DFT results

compound & space group & system & functional & remark & result & expt. \\
\hline
zinc-blende GaSb & F-43m & at 3 GPa & PET-OMAD-S (machine-learned potential) & - & longitudinal speed of sound in a polycrystal 4.063 km/s; transverse speed of sound in a polycrystal 2.107 km/s; elastic Debye temperature 234.1 K & GaSb (F-43m) at ambient pressure: longitudinal speed of sound = 4.3 km/s, transverse speed of sound = 2.52 km/s, Debye temperature = 266 K \\
SnGe2Si3N8 & Pm & Bi substituting for Si (site 1 of 3), 1 in 6 & RPBE & doubtful & net spin moment of the cell 0.500 μB; largest spin moment on one atom 0.072 μB & - \\
Be$_2$UO$_5$ & No. 166 & - & r2SCAN+rVV10 & - & energy of formation -2.9 eV per atom & - \\
Li$_9$Ge$_2$ & No. 12 & - & r²SCAN & - & density 2.00 g/cm³; energy above competing phases 20 meV/atom; cohesive energy 2.28 eV/atom; states at Fermi level 0.11 per eV per atom & - \\
Hg3As4O12 & P-31m & - & G₀W₀@r2SCAN (with r2SCAN's spin-orbit coupling added) & - & calculated least direct gap by G0W0 with spin-orbit coupling 3.68 eV; calculated excess of the least direct gap over the band gap by G0W0 with spin-orbit coupling 0.54 eV & - \\
vacancy-ordered double perovskite Cs$_2$SnCl$_6$ & No. 225 & +1% biaxial strain in the (001) plane & HSE06@PBE & - & calculated smallest direct gap 4.026 eV & unstrained Cs2SnCl6 (vacancy-ordered double perovskite, Fm-3m): band gap = 3.9 eV \\
Eu7Mn2S10 & R-3m & - & PBE & - & largest atomic moment 6.72 μB; magnetisation 1.38 T; size of the spin polarisation at Fermi level 95 %; lead of parallel spins over the best other order 3 meV per magnetic atom & - \\
Li$_3$Br$_3$(ClO$_2$)$_2$ & No. 3 & - & r2SCAN+rVV10 & - & net moment 0.0 μB per atom & - \\
rock-salt NaH & - & - & PBEsol & - & density 1.449 g/cm³; mean distance to the nearest neighbour 2.396 Å; lattice constant a 4.792 Å; mean distance from the H site to its 6 nearest neighbours 2.396 Å & density = 1.39 g/cm³ (298 K), a = 4.88 Å (rock salt, X-ray diffraction) \\
Na$_2$TlAgF$_6$ & No. 146 & - & the Bethe-Salpeter equation (on r2SCAN's bands) & - & binding energy of the lowest singlet exciton by the Bethe-Salpeter equation 1.618 eV; height of the first bright exciton above the lowest singlet 787 meV; total oscillator strength of the first bright exciton 0.13 per nm³; height of the lowest singlet exciton above the lowest triplet 316.4 meV & - \\
TlSr2InCl6 & Amm2 & - & r2SCAN+rVV10 & - & volume 30 Å³ per atom & - \\
NaNCO & No. 160 & +0.75% biaxial strain in the (0001) plane & PBEsol & - & mean electron mass 0.65 electron masses & - \\
CaPb2TeO6 & P21/c & - & HSE06 & - & calculated band gap 4.1 eV & - \\
MgTiNi$_2$ & No. 225 & - & r²SCAN & - & energy of formation -0.3 eV per atom & - \\
LiEuBi & Pnma & - & r²SCAN & - & volume 28 Å³ per atom & - \\
α-Mg & - & +1.5% biaxial strain in the (0001) plane, other dimensions held & EAM (force field) & - & lowest optical phonon at the zone centre (negative if imaginary) 110.7 cm⁻¹ & - \\
LaCr2BO6 & R32 & - & PBE & not the ground state & calculated band gap 0.3 eV & - \\
Bi$_2$InSbS$_6$ & No. 8 & - & vdW-DF-cx & - & calculated band gap 0.8 eV & - \\
ZnSO$_4$ & No. 82 & - & an optimally tuned hybrid with spin-orbit coupling & - & calculated band gap 9.1 eV & - \\
Cu$_2$Fe$_4$S$_7$ & No. 5 & - & r²SCAN & - & density 3.84 g/cm³; energy above competing phases 18 meV/atom; cohesive energy 4.15 eV/atom & - \\
Mg$_2$Cd$_3$Hg$_3$S$_8$ & No. 16 & on the lattice of Mg2Cd3Hg3Se8 & PBE & - & hole mass (harmonic mean over directions) 0.247 m_e & - \\
Ca$_2$Zn$_3$SiP$_2$ & No. 194 & - & HSE06 & - & calculated band gap 0.1 eV & - \\
GaSe & - & 2D form, two layers, parallel, Se over Ga & PBE+D3(BJ) & - & binding energy of the two layers 0.293 J/m² & - \\
LuIr2B2 & I4/mmm & - & r²SCAN & - & density 14.77 g/cm³; energy above competing phases 39 meV/atom; cohesive energy 6.95 eV/atom; states at Fermi level 0.25 per eV per atom & - \\